PBEsol run on LiGa2PSe2 (#119) finished: volume = 21.9 Å³/atom
r²SCAN with HSE06's shift run on a-Sb0.31Te0.37Se0.32 (remark: a learned potential made the glass; this method failed a lab check: Tauc gap, between like materials) finished: calculated Tauc gap = 0.789 eV
r²SCAN+rVV10 shifted to the HSE06 gap run on NaTlO (#59) finished: refractive index at 589 nm (along a) = 3.53, refractive index at 589 nm (along b) = 4.12, refractive index at 589 nm (along c) = 2.97
r²SCAN+rVV10 and r²SCAN run on Ag2In2SeS3 (#5) (remark: signs depend on the cell's orientation) finished: piezoelectric strain coefficient (d34) = 17.6 pC/N, piezoelectric strain coefficient (d36) = 13.0 pC/N
r2SCAN run on SrFePdP (P4/nmm) finished: mean field temperature = 487 K, Curie Weiss temperature = -1270 K, magnon bandwidth = 365 meV, fastest magnon speed = 110 km/s
PBEsol + spin-orbit coupling run on ThAu2 (#191) finished: plasma energy = 4.5 eV, root mean square Fermi speed = 0.57 ×10⁶ m/s, states of both spins at Fermi level = 0.51 per eV per atom, electron phonon coupling lambda = 0.37, transport electron phonon coupling = 0.37, phonon energy below which half of the transport coupling lies = 9.3 meV
HSEsol+SOC run on YSc2S3 (#164) finished: density of states within about 0.2 eV of the Fermi level = 0.424 states/eV per atom
r2SCAN run on SrHg3 (P63/mmc) finished: mean Bader basin volume (Sr) = 19.7 Å³, mean Bader basin volume (Hg) = 29.8 Å³